Q: What does r²SCAN + SOC give for holes in RbCa2Nb3O10 (space group P4/mmm)?
A: The thermopower at 600 K for a doping level of 1e+18 cm⁻³ is 790 uV/K, the thermopower at 600 K for a doping level of 1e+19 cm⁻³ is 592 uV/K, the thermopower at 600 K for a doping level of 1e+20 cm⁻³ is 393 uV/K and the thermopower at 600 K for a doping level of 1e+21 cm⁻³ is 190 uV/K.

Q: What does PBEsol give for Ta2WZrC4 (tantalum tungsten zirconium carbide) (space group Cmmm, no. 65)?
A: The cell volume per atom is 11.1 Å^3/atom.

Q: What does r²SCAN and r²SCAN+rVV10 give for MgHg2S3 (magnesium mercury sulfide) (space group Imm2, no. 44)?
A: The highest linear electro-optical (Pockels) coefficient is 11.8 pm/V, the max. electro-optic FOM (n³r) is 202 pm/V and the maximum n³r/ε with ε along the applied field is 13.7 pm/V.

Q: What does r²SCAN+U and HSE06 give for YMn3Al4O12 (space group Im-3)?
A: The high-frequency dielectric constant is 4.31, the ionic dielectric constant ε_ion is 14.5, the index of refraction is 2.08, the n_max − n_min is 0.000, the sub-bandgap reflectance is 0.122 and the electronic polarisability is 23.1 Å³ per formula unit.

Task: estimate the r²SCAN result for intermetallic La8RhIr4 (space group R-3m, no. 166).
Answer: shear modulus of elasticity 18.0 GPa, Young's modulus 47.3 GPa, lateral contraction ratio ν 0.32, crystal density 8.05 g/cm^3, incompressibility K 40.1 GPa and universal elastic anisotropy index 0.49

Task: estimate the SCAN+rVV10 result for NbRuCo2 (space group P4/mmm).
Answer: cell volume per atom 12.5 Å^3/atom

Q: What does r²SCAN give for intermetallic Sr6Ca7 (space group R-3m, no. 166)?
A: The crystal density is 2.04 g/cm^3, the energy above the lowest-energy combination of other phases is 13 meV/atom, the atomization energy per atom is 1.94 eV atom⁻¹ and the density of states at the Fermi energy is 0.62 per eV per atom.

Q: What does r²SCAN give for Zr2PtP (space group P21/m)?
A: The absorption cross section per unit volume of a small sphere in water from 400 to 700 nm is 12 μm²/μm³ and the absorption cross section per unit volume of a small sphere in water from 700 to 1350 nm is 6.2 μm²/μm³.

Task: estimate the r²SCAN result for RaGaSiH (space group P3m1, no. 156).
Answer: hole Fröhlich coupling constant 0.43 and electron Fröhlich coupling constant 0.35

Q: What does PET-MAD-S 1.6 (machine-learned potential) give for FrRb4H5 (francium rubidium hydride) (space group Immm, no. 71)?
A: The lowest q = 0 optical phonon frequency ν_opt (minus sign if imaginary) is 33.23 cm⁻¹.

Task: estimate the r²SCAN result for Mn4Ir2GaSi (manganese iridium gallium silicide) (space group P-4m2, no. 115).
Answer: imaginary dielectric function ε2 (interband only) at 0.5 eV 20, imaginary dielectric function ε2 (interband only) at 0.75 eV 28, imaginary dielectric function ε2 (interband only) at 1 eV 22, imaginary dielectric function ε2 (interband only) at 1.25 eV 27, imaginary dielectric function ε2 (interband only) at 1.5 eV 28 and imaginary dielectric function ε2 (interband only) at 2 eV 20

Task: estimate the r²SCAN0 result for SeOF2 (space group Pca2_1, no. 29) (4 GPa).
Answer: theoretical bandgap energy 6.09 eV

Q: What does r²SCAN give for intermetallic La8CoNi2Ru (space group P2/m, no. 10)?
A: The real permittivity ε′ at 633 nm is 1.2 and the dielectric loss factor ε″ at 633 nm wavelength is 19.

Task: estimate the r²SCAN result for the (100) surface of Sr2Al2S5 (strontium aluminum sulfide) (space group C2/c, no. 15).
Answer: E_vac − E_VBM 6.14 eV

Task: estimate the DD-RSH-CAM result for In on Cd's site in Ag4CdSi2S7 (space group Cc) (remark: further charges may be stable).
Answer: (+/-) thermodynamic transition level above the valence band edge 2.15 eV and (+/-) thermodynamic transition level below the conduction band edge 0.75 eV

Task: estimate the r²SCAN+rVV10 result for BaAg2Te2 (space group I4/mmm).
Answer: mean atoms-in-molecules (AIM) charge on Ag 0.15 e, mean atoms-in-molecules (AIM) charge on Ba 1.40 e and mean atoms-in-molecules (AIM) charge on Te -0.85 e

Task: estimate the r²SCAN result for TiPd3Au4 (space group Immm).
Answer: imaginary dielectric function ε2 (interband only) at 0.5 eV 46, imaginary dielectric function ε2 (interband only) at 0.75 eV 31, imaginary dielectric function ε2 (interband only) at 1 eV 29, imaginary dielectric function ε2 (interband only) at 1.25 eV 38, imaginary dielectric function ε2 (interband only) at 1.5 eV 57 and imaginary dielectric function ε2 (interband only) at 2 eV 36

Task: estimate the r²SCAN result for intermetallic Sr3Zn2Sn4 (space group C2/m, no. 12).
Answer: total DOS at the Fermi energy calculated with SOC 0.20 per eV per atom

Task: estimate the r²SCAN result for orthorhombic Ba2SiO4.
Answer: net magnetization 0.00 μB per atom

Task: estimate the r²SCAN result for Ni2BiS (nickel bismuth sulfide) (space group I-42d, no. 122).
Answer: g(EF) 0.31 per eV per atom

Q: What does r²SCAN give for Ca3Al2As4 (calcium aluminum arsenide) (space group C2/c, no. 15)?
A: The compression modulus is 55 GPa.

Task: estimate the r²SCAN result for Lu6UO12 (lutetium uranium oxide) (space group R-3, no. 148) (remark: doubtful).
Answer: hole eff. mass (directional harmonic avg.) 2.498 mₑ

Q: What does r²SCAN shifted to the HSE06 gap give for Gd2Si2O7 (space group Pnma, no. 62)?
A: The photon energy hν at the 1 per micron onset of direct absorption is 7.00 eV, the theoretical absorption onset energy minus bandgap is 0.13 eV, the photon energy hν at the 10 per micron onset of direct absorption is 7.66 eV, the absorption coefficient at 589 nm from direct transitions is 0.00 per μm and the ideal PCE at 0.5 μm absorber thickness (direct transitions only) is 0.0 %.

Q: What does r²SCAN+DMFT at 600 K with a fixed double counting, paramagnetic give for Mg2Co5B4 (magnesium cobalt boride) (space group Fmmm, no. 69)?
A: The Eg (DMFT, paramagnetic) is 0.0 eV.